Task: estimate the r²SCAN+rVV10, from the optical spectrum result for thiospinel CuIr2S4 (space group Fd-3m) (wavelength: 633, thickness: 10).
Answer: plasma frequency of the Drude term 2.29 eV